Computed values

r2SCAN meta-GGA gives AlTa3N4 (space group No. 221) a redness a* less yellowness b* of -4.9. r2SCAN meta-GGA predicts that HfTi5C3 (space group C2/m) has a redness a* less yellowness b* of -1.0.